| compound | space group | system | method | remark | result |
|---|---|---|---|---|---|
| Ba<sub>2</sub>Cu<sub>2</sub>ThS<sub>5</sub> | C2/m, monoclinic | p-type conduction | HSE06 with spin–orbit coupling | - | 600 K Seebeck coefficient when doped to 1e+18 carriers per cubic centimeter 701 μV K⁻¹; 600 K Seebeck coefficient when doped to 1e+19 carriers per cubic centimeter 503 μV K⁻¹; 600 K Seebeck coefficient when doped to 1e+20 carriers per cubic centimeter 308 μV K⁻¹; 600 K Seebeck coefficient when doped to 1e+21 carriers per cubic centimeter 127 μV K⁻¹ |
| SrCaMgAsP | Cmc2<sub>1</sub>, orthorhombic | p-type conduction | HSE06 with spin–orbit coupling | - | 600 K Seebeck coefficient when doped to 1e+18 carriers per cubic centimeter 562 μV K⁻¹; 600 K Seebeck coefficient when doped to 1e+19 carriers per cubic centimeter 367 μV K⁻¹; 600 K Seebeck coefficient when doped to 1e+20 carriers per cubic centimeter 193 μV K⁻¹; 600 K Seebeck coefficient when doped to 1e+21 carriers per cubic centimeter 80 μV K⁻¹ |
| AgZn<sub>2</sub>AlSe<sub>4</sub> | I-42m, tetragonal | p-type conduction | r²SCAN with spin–orbit coupling | - | 600 K Seebeck coefficient when doped to 1e+18 carriers per cubic centimeter 665 μV K⁻¹; 600 K Seebeck coefficient when doped to 1e+19 carriers per cubic centimeter 468 μV K⁻¹; 600 K Seebeck coefficient when doped to 1e+20 carriers per cubic centimeter 282 μV K⁻¹; 600 K Seebeck coefficient when doped to 1e+21 carriers per cubic centimeter 136 μV K⁻¹ |
| Ga2S3 | Imm2 | electrons | r²SCAN with spin–orbit coupling | - | 600 K Seebeck coefficient when doped to 1e+18 carriers per cubic centimeter -426 μV K⁻¹; 600 K Seebeck coefficient when doped to 1e+19 carriers per cubic centimeter -236 μV K⁻¹; 600 K Seebeck coefficient when doped to 1e+20 carriers per cubic centimeter -109 μV K⁻¹ |
| BeSnAsP | Cc | holes | HSE06 with spin–orbit coupling | - | 600 K Seebeck coefficient when doped to 1e+18 carriers per cubic centimeter 510 μV K⁻¹; 600 K Seebeck coefficient when doped to 1e+19 carriers per cubic centimeter 320 μV K⁻¹; 600 K Seebeck coefficient when doped to 1e+20 carriers per cubic centimeter 166 μV K⁻¹; 600 K Seebeck coefficient when doped to 1e+21 carriers per cubic centimeter 68 μV K⁻¹ |
| Cs<sub>7</sub>Au<sub>5</sub>O<sub>2</sub> | Immm, orthorhombic | p-type conduction | HSE06 with spin–orbit coupling | - | 600 K Seebeck coefficient when doped to 1e+18 carriers per cubic centimeter 671 μV K⁻¹; 600 K Seebeck coefficient when doped to 1e+19 carriers per cubic centimeter 472 μV K⁻¹; 600 K Seebeck coefficient when doped to 1e+20 carriers per cubic centimeter 273 μV K⁻¹; 600 K Seebeck coefficient when doped to 1e+21 carriers per cubic centimeter 63 μV K⁻¹ |
| Hg(NH<sub>2</sub>)Cl | Pmma, orthorhombic | conduction-band electrons | HSE06 with spin–orbit coupling | - | 600 K Seebeck coefficient when doped to 1e+18 carriers per cubic centimeter -513 μV K⁻¹; 600 K Seebeck coefficient when doped to 1e+19 carriers per cubic centimeter -316 μV K⁻¹; 600 K Seebeck coefficient when doped to 1e+20 carriers per cubic centimeter -137 μV K⁻¹ |
| BaBi<sub>2</sub>Se<sub>4</sub> | Cmcm, orthorhombic | conduction-band electrons | r²SCAN with spin–orbit coupling | The undoped crystal's own electrons and holes change the coefficient by 10 μV/K or more up to 10¹⁸ per cm³ at 600 K and up to 10¹⁹ at 900 K, and the second set's often at heavier doping and lower temperature too. Those values hang on the gap, and on giving electrons and holes the same relaxation time. r2SCAN usually makes a gap too narrow. HSE06 gives these bands a gap of 0.38 eV | 600 K Seebeck coefficient when doped to 1e+18 carriers per cubic centimeter -176 μV K⁻¹; 600 K Seebeck coefficient when doped to 1e+19 carriers per cubic centimeter -178 μV K⁻¹; 600 K Seebeck coefficient when doped to 1e+20 carriers per cubic centimeter -79 μV K⁻¹ |